First-principles data

1. Sc5Sn3S [P63/mcm]: r²SCAN elastic stiffness constant C11 183 GPa, elastic stiffness constant C12 48.9 GPa, elastic stiffness constant C13 37.2 GPa, elastic stiffness constant C33 141 GPa, elastic stiffness constant C44 55.2 GPa
2. lanarkite-type dilead molybdate: r²SCAN elastic stiffness constant C46 2.0 GPa
3. K2NiMo2O8 [Cmce]: r2SCAN+U elastic stiffness constant C44 15.3 GPa, elastic stiffness constant C55 28.2 GPa, elastic stiffness constant C66 11.0 GPa
4. ZrNi4Sn [F-43m]: r²SCAN elastic stiffness constant C11 253 GPa, elastic stiffness constant C12 144 GPa, elastic stiffness constant C44 84.0 GPa
5. C11H8CdClN3S [P-1]: r2SCAN+rVV10 elastic stiffness constant C44 8.1 GPa, elastic stiffness constant C55 4.1 GPa, elastic stiffness constant C66 11.0 GPa, elastic stiffness constant C14 1.6 GPa, elastic stiffness constant C15 0.9 GPa, elastic stiffness constant C16 -1.6 GPa
6. Zr(PO4)F [C2/c]: r²SCAN elastic stiffness constant C46 -6.3 GPa
7. cubic tin(IV) pyrophosphate [Pa-3]: r²SCAN elastic stiffness constant C11 219 GPa, elastic stiffness constant C12 66.1 GPa, elastic stiffness constant C44 8.0 GPa
8. BaGa2Se2S2 [Cccm]: r2SCAN+rVV10 elastic stiffness constant C11 94.1 GPa, elastic stiffness constant C12 19.6 GPa, elastic stiffness constant C13 16.8 GPa, elastic stiffness constant C22 52.8 GPa, elastic stiffness constant C23 21.2 GPa, elastic stiffness constant C33 52.4 GPa